Formula & Space group & Case & Theory & Remark & Result \\
\hline
C$_{18}$H$_8$CuF$_4$N$_2$O$_4$ & P$\bar{1}$ & - & r2SCAN+rVV10 & - & bulk-to-shear modulus ratio 3.45; longitudinal sound velocity 3.50 km s⁻¹; shear wave velocity 1.60 km s⁻¹; average sound velocity 1.81 km s⁻¹; Debye temperature 249 K; glass limit of κ$_{lat}$ 0.80 W/m·K \\
AuCu3-type ThSn3 & Pm-3m & - & r²SCAN & - & ħω_p 7.13 eV; root mean square (RMS) electron velocity on the Fermi surface 8.56 ×10⁵ m/s; ρ$_{0λ}$ product 8.84 ×10⁻¹⁶ Ω m² \\
Gd-Mg-Pt compound GdMgPt & P$\bar{6}$2m & - & r²SCAN & - & bandwidth of hyperbolic dispersion 0.00 eV; mean ε2 over 800–2500 nm (interband only, no Drude term) 38 \\
C4H11NO2 & P21/c & - & r2SCAN+rVV10 & - & elastic constant C$_{46}$ -0.7 GPa \\
Sr-La-Ru compound SrLa$_2$Ru & R3m & - & r²SCAN & - & ħω_p 1.99 eV; root mean square (RMS) electron velocity on the Fermi surface 3.43 ×10⁵ m/s; ρ$_{0λ}$ product 44.0 ×10⁻¹⁶ Ω m²; minimum unscreened plasma frequency 1.90 eV; largest principal plasma frequency 2.17 eV; ρλ product along the best axis 37.8 ×10⁻¹⁶ Ω m² \\
ScGeSbSe$_4$ & R3m & - & LDA & - & lowest optical-branch frequency at the BZ center (negative for an imaginary mode) 44.21 1/cm \\
zinc-blende manganese telluride & - & - & HSE & not the ground state & total magnetic moment per atom 2.50 μ_B/atom \\
monoclinic Ta$_2$Se$_3$(10$\bar{1}$)/cubic rubidium telluride (110) & - & - & r2SCAN+rVV10 & this method failed a lab check: work of separation & ideal work of separation (W$_{sep}$) 0.393 J/m^2 \\
BaLa2ZnO5 & I4/mcm & at 300 K & r²SCAN & - & lattice thermal conductivity along the a axis within a single 100 nm grain 2.0 W/m·K; lattice thermal conductivity κ$_L$ of an individual 100 nm crystallite along the b axis 2.0 W/m·K; intragrain lattice thermal conductivity along c for a grain size of 100 nm 2.2 W/m·K \\
Dy-Pd-Ga compound Dy$_3$Pd$_2$Ga$_9$ & Immm & - & r²SCAN & - & crystallographic density D$_x$ 8.82 g cm⁻³; decomposition energy ΔE$_d$ (compound minus competing phases) -6 meV atom⁻¹; total DOS at the Fermi energy 0.18 per eV per atom \\
strontium calcium oxide SrCa$_5$O$_6$ & C2/m & interstitial O (O$_\text{i}$) & r2SCAN with HSE06 band edges & - & zero-phonon line energy E$_{ZPL}$ for capture of a hole by the defect with charge -2 3.09 eV; lattice relaxation energy for hole capture by the -2 charge state 1.30 eV; ⟨ħω⟩ (h⁺ capture, initial q = -2) 47 meV; HR factor S, lower limit (h⁺ capture, charge state -2) 27.8; classical hole capture barrier from the configuration coordinate diagram (initial charge -2) 0.62 eV; emission peak energy for radiative hole capture in charge state -2 1.79 eV \\
strontium calcium arsenide Sr$_3$Ca$_2$As$_3$ & P6$_3$/mcm & (11$\bar{2}$0)-oriented surface & r²SCAN & - & surface energy 0.70 J/m^2 \\
SnSi$_3$C$_2$Ge$_2$ (110) surface & Fmm2 & 9.8 Å film & GGA-PBEsol & - & surface energy 0.93 J/m^2 \\
rhombohedral RbHoSe$_2$(10$\bar{1}$4)/trigonal aluminum phosphate (10$\bar{1}$0) junction & - & - & r2SCAN+rVV10 with HSE06 band edges & 4f levels left out & valence band step from AlPO$_4$ to RbHoSe$_2$ 3.85 eV; conduction band step from AlPO$_4$ to RbHoSe$_2$ -1.43 eV \\
Ti-Fe-Pd compound TiFePd$_2$ & I4/mmm & - & EAM (force field) & - & average volume per atom 14.8 Å^3/atom \\
Be$_2$OS (102) surface & I$\bar{4}$2d & - & r²SCAN & - & surface energy 0.58 J/m^2 \\
vanadium ditelluride (VTe$_2$) & C2/m & - & r2SCAN+rVV10 & - & sliding energy barrier 3.58 meV/Å²; energy barrier for interlayer sliding at the more resistant gap if two exist 3.58 meV/Å² \\
scandium disilicide (ScSi$_2$) & C2/m & - & r²SCAN & - & B$_0$ 97 GPa \\
yavapaiite-type BaTi(PO$_4$)$_2$ & - & positive charge carriers (holes) & HSE06+SOC & - & thermopower at 900 K for a doping level of 1e+18 cm⁻³ 802 uV/K; thermopower at 900 K for a doping level of 1e+19 cm⁻³ 604 uV/K; thermopower at 900 K for a doping level of 1e+20 cm⁻³ 406 uV/K; thermopower at 900 K for a doping level of 1e+21 cm⁻³ 210 uV/K \\
β-gold monoselenide & - & temperature: 300 & Boltzmann equation in PET-OMAD, on a structure that the potential relaxed and DFT didn't & without scattering by electrons & lattice thermal conductivity κ$_b$ at 300 K from BTE calculations with an ML potential 7.06 W/m·K; phonon thermal conductivity along the c axis at 300 K from the BTE with an ML potential 3.94 W/m·K \\
orthorhombic MgGeN2 & Pna21 & - & r²SCAN & - & mean CLTE (100 K) 0.7 ppm/°C; mean CLTE (200 K) 2.9 ppm/°C; mean CLTE (300 K) 4.5 ppm/°C; mean CLTE (400 K) 5.5 ppm/°C; mean CLTE (500 K) 6.1 ppm/°C; mean CLTE (700 K) 6.6 ppm/°C \\
In3GaAs2Sb2 & Cm & - & LDA & - & E$_{form}$ -0.14 eV atom⁻¹ \\
V$_5$S$_3$Se & I4/m & chemically disordered alloy & r²SCAN & - & enthalpy of mixing 5.7 meV atom⁻¹; mixing enthalpy interaction parameter 0.068 eV per shared site; net spin magnetization 0.00 μ_B/atom; crystallographic density D$_x$ 4.86 g cm⁻³; excess volume relative to Vegard's law 4.1 % \\
Mn-Ni-Zn compound MnNi$_6$Zn & P4/mmm & - & PBEsol+DMFT at 600 K with a fixed double counting & - & magnetic-ion contribution to the states at the poorer edge of the DMFT gap (0 if there is no gap or a wide band sets it) 0.00 % \\